Simulation summary

With r2SCAN+rVV10, we obtain for PdBi3 (space group Im-3) a volume of the conventional unit cell of 949.8 Å³ and a number of formula units Z of 8. With optB88-vdW, we obtain for Mg2Ta2O7 (space group C2/m, monoclinic) a unit cell volume of 303.1 Å³, a number of atoms in the cell of 22 and a volume per atom of 13.78 Å³.